Simulation summary

CdBiO2Br (Cmcm); HSE06; unit cell volume: 393.0 Å³; number of formula units Z: 4
MnHfP (Pnma); r²SCAN; unit cell volume: 171.7 Å³; number of formula units Z: 4; volume per atom: 14.31 Å³
Nb3WP6O24 (R3); r2SCAN+U; unit cell volume (hexagonal axes, Z = 3): 1463 Å³
orthorhombic copper germanium selenide; r²SCAN; unit cell volume (Z = 2): 259.0 Å³; volume per atom: 21.58 Å³
C18H15IF3NO (P1); r2SCAN+D3(BJ); unit cell volume: 411.2 Å³; number of formula units Z: 1
GaSrGeH (P3m1); PBEsol; unit cell volume: 74.21 Å³; number of formula units Z: 1
NbSrO3 (P4/mbm); LDA; unit cell volume (10 atoms): 126.0 Å³
Ni3Mn2La (Cmmm); r²SCAN; unit cell volume (12 atoms): 188.2 Å³